Simulation summary

Task: estimate the r2SCAN+rVV10 result for a TiSi2(010) [Fddd]/YOF(0001) junction (remark: this method failed a lab check: work of separation).
Answer: work per unit area to separate the interface into two free surfaces 0.58 J m⁻²

Task: estimate the r²SCAN result for Al2InBiS6 (C2/c, No. 15).
Answer: computed band gap 1.76 eV

Q: What does r²SCAN give for GaCr3C2 (P6_3/mmc, No. 194)?
A: The modulus of rigidity is 65.8 GPa, the elastic modulus (E) is 172 GPa, the Poisson coefficient is 0.31, the density is 6.35 g/cm³, the incompressibility K is 149 GPa and the universal anisotropic index is 1.4.

Q: What does r2SCAN+rVV10 give for a Ge(110)/SrNb2O6(010) junction?
A: The work per unit area to separate the interface into two free surfaces is 0.87 J m⁻², the closest atomic contact across the interface is 1.92 Å and the interfacial dipole shift is 1.13 eV.

Task: estimate the HSE06 result for nickel(II) niobate (NiNb2O6) (P321, No. 150).
Answer: magnitude of the largest Ni magnetic moment within atomic spheres 1.71 Bohr magnetons

Q: What does r²SCAN give for aluminium orthovanadate (AlVO4) (C2/m, No. 12) (temp. 300 K)?
A: The phonon frequency at which cumulative κ_lat reaches 50% of the total is 91 1/cm and the phonon frequency at which cumulative κ_lat reaches 90% of the total is 312 1/cm.

Task: estimate the HSE06 result for a neutral carbon vacancy in Ga2Ru2YC (P4/mmm, No. 123) (24-atom supercell).
Answer: DOS within ~0.4 eV of EF 0.310 states/eV per atom

Task: estimate the PBEsol result for Zn2SSe (R3m) (at 4.5 GPa).
Answer: me* 0.15 mₑ

Task: estimate the r²SCAN result for Ni2Fe3 (011) (Immm, No. 71) (outermost layer Ni, subsurface Fe).
Answer: perpendicular relaxation of the outermost nickel atoms away from the slab's central plane -0.10 Å

Q: What does r²SCAN give for Ta2S3 (P6322) (remark: without LO-TO splitting)?
A: The top zone-centre optical mode is 420 1/cm.

Task: estimate the r²SCAN result for Cu3Co (R-3m, No. 166).
Answer: volume 11.3 Å^3/atom

Q: What does PBEsol give for In4NAs2Sb (R3m, No. 160) (uniaxial strain ∥ [0001]: -1%)?
A: The DOS within ~0.2 eV of EF is 0.115 states/eV per atom, the E(ε) − E(0) is 0.856 meV atom⁻¹ and the axial stress under uniaxial loading (tensile positive) is -0.978 GPa.

Task: estimate the r²SCAN result for high-pressure δ-divanadium pentoxide (temp. 300 K).
Answer: Λ_median of heat-carrying phonons 16 nm, median group velocity of heat-carrying phonons 3.8 km s⁻¹ and median relaxation time of heat-carrying phonons 3.5 ps

Q: What does r²SCAN give for SrBi2O4 (I41) (remark: signs depend on the cell's orientation)?
A: The e14 is 0.41 C m⁻², the e15 is 0.03 C m⁻², the e31 is -0.13 C m⁻² and the e33 is -0.90 C m⁻².

Task: estimate the r²SCAN result for La(HCO2)3 (R3m).
Answer: elastic stiffness constant C11 120 GPa, elastic stiffness constant C12 63.7 GPa, elastic stiffness constant C13 50.6 GPa, elastic stiffness constant C33 113 GPa, elastic stiffness constant C44 27.4 GPa and elastic stiffness constant C14 -8.9 GPa

Q: What does r²SCAN give for SrPtAg (P21/c)?
A: The (ρλ)_max (worst transport axis) is 50.1 ×10⁻¹⁶ Ω m².